Calculated properties

cubic Ca2AuBi [Fm-3m] | DFT (r2SCAN) | QTAIM atomic charge q(Au) -1.27 e